Computed values

According to DFT (r2SCAN), monoclinic intermetallic RhAu$_{2}$In$_{2}$Bi$_{2}$ (C2/m) has an elastic tensor component C$_{11}$ of 147 GPa, an elastic tensor component C$_{12}$ of 62.1 GPa, an elastic tensor component C$_{13}$ of 63.0 GPa, an elastic tensor component C$_{22}$ of 106 GPa, an elastic tensor component C$_{23}$ of 71.4 GPa and an elastic tensor component C$_{33}$ of 104 GPa.
At the DFT (r2SCAN) level, tetragonal intermetallic SrPt$_{2}$GaAl (I$\bar{4}$m2) shows an elastic tensor component C$_{11}$ of 132 GPa, an elastic tensor component C$_{12}$ of 74.0 GPa, an elastic tensor component C$_{13}$ of 87.1 GPa, an elastic tensor component C$_{33}$ of 137 GPa, an elastic tensor component C$_{44}$ of 39.7 GPa and an elastic tensor component C$_{66}$ of 21.5 GPa.
At the DFT (r2SCAN) level, tetragonal intermetallic Zr$_{12}$TiIn$_{3}$ (P4/mmm) shows an elastic tensor component C$_{11}$ of 136 GPa, an elastic tensor component C$_{12}$ of 81.5 GPa, an elastic tensor component C$_{13}$ of 77.1 GPa, an elastic tensor component C$_{33}$ of 143 GPa, an elastic tensor component C$_{44}$ of 68.2 GPa and an elastic tensor component C$_{66}$ of 71.5 GPa.
At the DFT (r2SCAN) level, monoclinic LaWBO$_{6}$ (P2$_{1}$) shows an elastic tensor component C$_{44}$ of 29.0 GPa, an elastic tensor component C$_{55}$ of 34.5 GPa, an elastic tensor component C$_{66}$ of 60.9 GPa, an elastic tensor component C$_{15}$ of -8.5 GPa, an elastic tensor component C$_{25}$ of -14.9 GPa and an elastic tensor component C$_{35}$ of 10.4 GPa.
At the DFT (r2SCAN) level, rhombohedral manganese titanium sulfide MnTiS$_{3}$ (R$\bar{3}$) shows an elastic tensor component C$_{11}$ of 135 GPa, an elastic tensor component C$_{12}$ of 49.8 GPa, an elastic tensor component C$_{13}$ of 50.9 GPa, an elastic tensor component C$_{33}$ of 134 GPa, an elastic tensor component C$_{44}$ of 37.9 GPa and an elastic tensor component C$_{14}$ of -4.2 GPa.
At the DFT (r2SCAN) level, marcasite sodium superoxide shows an elastic tensor component C$_{44}$ of 2.9 GPa, an elastic tensor component C$_{55}$ of 21.4 GPa and an elastic tensor component C$_{66}$ of 20.0 GPa.
According to r2SCAN+rVV10, Sr2MnGeSe5 (Cmc21) has an elastic tensor component C$_{44}$ of 17.9 GPa, an elastic tensor component C$_{55}$ of 31.1 GPa and an elastic tensor component C$_{66}$ of 24.8 GPa.
According to DFT (r2SCAN), orthorhombic intermetallic ZrAuZn$_{2}$ (Cmcm) has an elastic tensor component C$_{11}$ of 153 GPa, an elastic tensor component C$_{12}$ of 96.5 GPa, an elastic tensor component C$_{13}$ of 107 GPa, an elastic tensor component C$_{22}$ of 191 GPa, an elastic tensor component C$_{23}$ of 84.4 GPa and an elastic tensor component C$_{33}$ of 225 GPa.
At the DFT (r2SCAN) level, Y3PdAl3Si2 (P-62m) shows an elastic tensor component C$_{11}$ of 160 GPa, an elastic tensor component C$_{12}$ of 64.2 GPa, an elastic tensor component C$_{13}$ of 64.8 GPa, an elastic tensor component C$_{33}$ of 191 GPa and an elastic tensor component C$_{44}$ of 96.2 GPa.
According to r2SCAN+rVV10, monoclinic barium silver tantalum sulfide BaAgTaS$_{4}$ (P2$_{1}$/m) has an elastic tensor component C$_{11}$ of 72.6 GPa, an elastic tensor component C$_{12}$ of 18.1 GPa, an elastic tensor component C$_{13}$ of 33.5 GPa, an elastic tensor component C$_{22}$ of 33.0 GPa, an elastic tensor component C$_{23}$ of 14.0 GPa and an elastic tensor component C$_{33}$ of 75.9 GPa.
According to DFT (r2SCAN), Y3RhPd2In3 (P-62m) has an elastic tensor component C$_{11}$ of 130 GPa, an elastic tensor component C$_{12}$ of 87.6 GPa, an elastic tensor component C$_{13}$ of 85.9 GPa, an elastic tensor component C$_{33}$ of 106 GPa and an elastic tensor component C$_{44}$ of 40.9 GPa.
According to DFT (r2SCAN), orthorhombic intermetallic Ca$_{5}$LaAu$_{6}$ (Cmmm) has an elastic tensor component C$_{44}$ of 25.6 GPa, an elastic tensor component C$_{55}$ of 23.4 GPa and an elastic tensor component C$_{66}$ of 21.2 GPa.
At the r2SCAN+rVV10 level, triclinic C$_{7}$H$_{7}$BrN$_{2}$O (P$\bar{1}$) shows an elastic tensor component C$_{24}$ of 1.4 GPa, an elastic tensor component C$_{25}$ of 2.2 GPa, an elastic tensor component C$_{26}$ of -1.3 GPa, an elastic tensor component C$_{34}$ of -0.8 GPa, an elastic tensor component C$_{35}$ of 4.4 GPa and an elastic tensor component C$_{36}$ of -0.1 GPa.
According to r2SCAN+rVV10, monoclinic scandium telluride ScTe$_{5}$ (Cm) has an elastic tensor component C$_{44}$ of 10.2 GPa, an elastic tensor component C$_{55}$ of 12.2 GPa, an elastic tensor component C$_{66}$ of 21.9 GPa, an elastic tensor component C$_{15}$ of 4.2 GPa, an elastic tensor component C$_{25}$ of -0.5 GPa and an elastic tensor component C$_{35}$ of -0.7 GPa.
At the r2SCAN+rVV10 level, Sr2MgAsP (Cmc21) shows an elastic tensor component C$_{44}$ of 28.8 GPa, an elastic tensor component C$_{55}$ of 38.0 GPa and an elastic tensor component C$_{66}$ of 34.6 GPa.
At the DFT (r2SCAN) level, orthorhombic intermetallic La$_{2}$Ni$_{2}$Au (Cmmm) shows an elastic tensor component C$_{11}$ of 107 GPa, an elastic tensor component C$_{12}$ of 65.8 GPa, an elastic tensor component C$_{13}$ of 64.0 GPa, an elastic tensor component C$_{22}$ of 122 GPa, an elastic tensor component C$_{23}$ of 55.2 GPa and an elastic tensor component C$_{33}$ of 114 GPa.
According to r2SCAN+rVV10, rhombohedral tin sesquiselenide (R$\bar{3}$m) has an elastic tensor component C$_{11}$ of 82.0 GPa, an elastic tensor component C$_{12}$ of 24.9 GPa, an elastic tensor component C$_{13}$ of 23.4 GPa, an elastic tensor component C$_{33}$ of 39.2 GPa, an elastic tensor component C$_{44}$ of 8.4 GPa and an elastic tensor component C$_{14}$ of -1.7 GPa.
At the DFT (r2SCAN) level, Ca3Pd4P4 (Immm) shows an elastic tensor component C$_{11}$ of 128 GPa, an elastic tensor component C$_{12}$ of 53.8 GPa, an elastic tensor component C$_{13}$ of 74.3 GPa, an elastic tensor component C$_{22}$ of 185 GPa, an elastic tensor component C$_{23}$ of 99.1 GPa and an elastic tensor component C$_{33}$ of 191 GPa.
At the DFT (r2SCAN) level, Cd2ZnO3 (Imm2) shows an elastic tensor component C$_{44}$ of 38.0 GPa, an elastic tensor component C$_{55}$ of 34.3 GPa and an elastic tensor component C$_{66}$ of 9.1 GPa.
According to DFT (r2SCAN), tetragonal intermetallic Y$_{3}$HfIr$_{4}$ (P4/mmm) has an elastic tensor component C$_{11}$ of 194 GPa, an elastic tensor component C$_{12}$ of 131 GPa, an elastic tensor component C$_{13}$ of 130 GPa, an elastic tensor component C$_{33}$ of 224 GPa, an elastic tensor component C$_{44}$ of 60.5 GPa and an elastic tensor component C$_{66}$ of 57.9 GPa.
At the r2SCAN+rVV10 level, C9H15N5O3 (P-1) shows an elastic tensor component C$_{45}$ of 0.5 GPa, an elastic tensor component C$_{46}$ of 1.3 GPa and an elastic tensor component C$_{56}$ of 1.7 GPa.
At the r2SCAN+rVV10 level, La7GaBi2N2 (I4/mmm) shows an elastic tensor component C$_{11}$ of 121 GPa, an elastic tensor component C$_{12}$ of 31.6 GPa, an elastic tensor component C$_{13}$ of 35.0 GPa, an elastic tensor component C$_{33}$ of 123 GPa, an elastic tensor component C$_{44}$ of 23.2 GPa and an elastic tensor component C$_{66}$ of 34.3 GPa.
At the r2SCAN+rVV10 level, monoclinic GeIrS$_{3}$ (P2$_{1}$/m) shows an elastic tensor component C$_{46}$ of 3.1 GPa.
At the DFT (r2SCAN) level, SrSc4Ni5 (P4/mmm) shows an elastic tensor component C$_{11}$ of 142 GPa, an elastic tensor component C$_{12}$ of 70.8 GPa, an elastic tensor component C$_{13}$ of 58.8 GPa, an elastic tensor component C$_{33}$ of 170 GPa, an elastic tensor component C$_{44}$ of 33.9 GPa and an elastic tensor component C$_{66}$ of 45.2 GPa.